First-principles data

Formula	Symmetry	Case	Theory	Remark	Result
monoclinic Li₂NiP₄O₁₂	Cc, no. 9	-	r²SCAN+U	-	μ_Ni 1.74 Bohr magnetons
Sc5TiRu6	Cmmm	99Ru Mössbauer spectrum	r²SCAN	-	mean isomer shift δ with respect to metallic ruthenium -0.09 mm/s
amorphous Zr77Al12Ti11 oxide	-	-	r²SCAN+rVV10	a learned potential made the glass	dens. 5.06 g/cm3
orthorhombic Ti₁₇CrAl₆	Amm2, no. 38	-	r²SCAN	-	highest magnetic moment on any atom 3.12 Bohr magnetons; net magnetization 0.00 T; absolute DOS spin polarization at EF 0.00 %; energy gain of the FM state over the most stable alternative spin configuration -71 meV per magnetic atom
monoclinic BaYAuTe₃	P2₁/m, no. 11	-	HSE06	-	computed smallest direct gap 1.02 eV; computed band gap in the presence of spin-orbit coupling 0.77 eV; computed spin-orbit-corrected direct band-gap energy 0.89 eV
triclinic Yb₃AuO₆	P1̄, no. 2	-	r²SCAN	-	computed smallest direct gap 0.60 eV; computed band gap in the presence of spin-orbit coupling 0.35 eV
orthorhombic RbPS₃	Immm, no. 71	(110)-oriented surface, film 21.4 angstroms in thickness	GGA-PBEsol	-	surface electron affinity (EA) 3.42 eV
tetragonal PdPt₂Cu₅	I4/mmm, no. 139	-	r²SCAN	-	per-atom electron population of the occupied Pd(4d) states 9.5; occupied Pd 4d band center relative to the Fermi level -2.74 eV; per-atom electron population of the occupied Pt(5d) states 9.2; occupied Pt 5d band center relative to the Fermi level -3.12 eV; per-atom electron population of the occupied Cu(3d) states 9.8; occupied Cu 3d band center relative to the Fermi level -2.35 eV
trigonal MgGeP	P3̄m1, no. 164	-	r²SCAN	-	ρλ figure of merit along the worst transport axis 312 ×10⁻¹⁶ Ω m²
trigonal Cd₂Zn₄S₅Te	P3, no. 143	-	GGA-PBEsol	-	effective mass of electrons 0.14 mₑ
tetragonal Ca₅Pt₂Sb	I4/mcm, no. 140	-	r²SCAN	-	g(EF) 0.55 per eV per atom
BaU2N4	Fd-3m	-	r²SCAN shifted to the HSE06 gap	-	long-wavelength refractive index 2.51; ion-clamped dielectric constant 6.30; n(589 nm) 2.68; direct-transition absorption onset at α = 1 × 10⁴ cm⁻¹ 2.48 eV; computed blueshift of the absorption onset from the bandgap 0.16 eV; direct-transition absorption onset at α = 10 × 10⁴ cm⁻¹ 2.61 eV
Sn4BiSb3	Pm-3m	-	r²SCAN+rVV10	-	volume per atom 29.1 Å³/atom
monoclinic AgPtCu₂	P2/c, no. 13	2/2 superlattice	r²SCAN	-	average DOS within approximately ±0.4 eV of the Fermi level 0.355 states/eV per atom
Cu2BeSnSe4	I-4	at 600 K	r²SCAN	-	phonon frequency at 50% of cumulative κ_lat (grain size 100 nm) 44 cm-1; phonon frequency at 90% of cumulative κ_lat (grain size 100 nm) 75 cm-1
AgMo3O4(PO4)3	P-1	-	r²SCAN+U	-	average atomic basin volume of silver from Bader analysis 18.8 Å³; average atomic basin volume of molybdenum from Bader analysis 10.0 Å³; average atomic basin volume of phosphorus from Bader analysis 2.7 Å³; average atomic basin volume of oxygen from Bader analysis 15.3 Å³